Simulation summary

[r²SCAN] BaSrZnF6 (P-31c): mean Ba Bader volume = 26.8 Å^3, mean Sr Bader volume = 17.4 Å^3, mean Zn Bader volume = 8.7 Å^3, mean F Bader volume = 17.6 Å^3
[r²SCAN] Ga₉Ir₂La₃ (Immm): mean La Bader volume = 21.4 Å^3, mean Ir Bader volume = 23.4 Å^3, mean Ga Bader volume = 17.8 Å^3